## RbMnAs2O7 (P-1)
HSE06 hybrid DFT results
largest sphere-integrated Mn moment magnitude: 3.35 μB

## SiAlOxNy glass (Si:Al = 77:23, O:N = 72:28)
r2SCAN with HSE06's shift results
remark: a learned potential made the glass
theoretical optical band gap Eg from the Tauc plot: 5.301 eV
real part of the refractive index at 633 nm: 1.690

## CaAgAs (P63mc)
r2SCAN meta-GGA results
electric field gradient (EFG) Vzz at arsenic nuclei: -5.64 ×10²¹ V/m²
asymmetry parameter of the electric field gradient at As: 0.00
absolute value of the nuclear quadrupole coupling constant of arsenic: 42.4 MHz
highest nuclear quadrupole resonance frequency of arsenic: 21.2 MHz

## NH4V(HPO3)2 (Cmc21)
r2SCAN+U+rVV10 results
band-gap shift per unit pressure: -7.1 meV/GPa
theoretical derivative of the band gap with respect to ln V: 0.30 eV
theoretical direct band gap deformation potential ∂Eg,dir/∂ln V: 0.32 eV
logarithmic volume derivative of the magnetic moment: 0.06
bulk modulus B: 42.6 GPa